Simulation summary

Compound; Symmetry; System; Method; Result
Ag2SiSe3; No. 36; -; LAK; calculated smallest direct gap 1.568 eV
ilmenite-type ZnGeO3; R-3; +3% biaxial strain in the (11-20) plane, other dimensions held; RS-DDH; calculated smallest direct gap 4.675 eV
Mg3Pb3Se5Te; No. 156; -; HSE; "calculated smallest direct gap 1.899 eV; directional harmonic mean hole mass ⟨1/m_h*⟩⁻¹ 0.938 m0"
SrY2F8; No. 12; -1.5% [001] uniaxial strain, lateral dimensions fixed; rev-vdW-DF2; calculated smallest direct gap 7.136 eV